compound; space group; functional; stiffness coefficient c11 [GPa]; stiffness coefficient c12 [GPa]; stiffness coefficient c13 [GPa]; stiffness coefficient c33 [GPa]; stiffness coefficient c44 [GPa]; stiffness coefficient c66 [GPa]
CuGa2AsS2; I-4m2, no. 119; r2SCAN; 148; 31.5; 61.4; 113; 52.7; 26.2